* cubic Cs<sub>2</sub>AgI in Fm-3m: derived from r²SCAN and from the RPA on the volume (on r²SCAN's orbitals) contraction due to the RPA correction 4.4 %